DFT results

## Mg₄TeSSe₂ [I-42m]
GGA-PBE results
volume of the conventional unit cell: 451.1 Å³
number of formula units Z: 2

## WTi [Imma]
EAM (force field) results
conventional cell volume (8 atoms): 133.9 Å³

## CdCr₂O₇ [R-3c]
r2SCAN+U results
unit cell volume (hexagonal axes): 1080 Å³
number of atoms in the cell: 60

## TiGeSeTe3 [Cmc21]
rev-vdW-DF2 results
unit cell volume: 652.7 Å³
number of atoms in the cell: 24
volume per atom: 27.20 Å³